First-principles data

[r2SCAN meta-GGA] Ba2Au3Ga in Fmmm: energy of formation = -0.73 eV/atom
[r²SCAN+rVV10] Tl2OsCl6 in I4/mmm: mean spins with what they induce (Os) = 2 μB
[r2SCAN meta-GGA] MgAuGa in Pnma: unscreened plasma energy of free electrons = 5.84 eV, least unscreened plasma energy over polarisations = 5.60 eV, lowest plasmon = 12.38 eV, plasmonic quality −ε1/ε2 at 633 nm = 0.63, sunlight absorbed by an opaque piece = 29 %, daylight through a 10 nm film = 24 %
[rev-vdW-DF2] Ti2Pd2Au2InAl in P-4m2, neutral Au-on-Ti antisite (8-fold site), vs. pure elements, 32 atoms/cell (remark: doubtful: it includes the strain energy of another functional's geometry): defect formation energy = 1.42 eV
[rVV10] C18H4F4N4S4 in P-1, external pressure of 2 GPa (remark: doubtful): mean electron mass = 1.53 m_e
[r2SCAN meta-GGA] MoMn3B4 in Pm: bulk modulus = 242 GPa
[r²SCAN+rVV10] Pm-3m YZn(110)/P-6m2 LiPd(10-10) interface: work of separation = 3.37 J/m², shortest distance across = 2.62 Å, contact potential = -0.80 eV
[r2SCAN meta-GGA] BaSnCuSe3 (001) in P21/m, film 8.6 angstroms in thickness (remark: doubtful: the cells may differ in a second way, such as a distortion that only some of them made, so their differences needn't come from the stated change): surface energy = 0.32 J/m2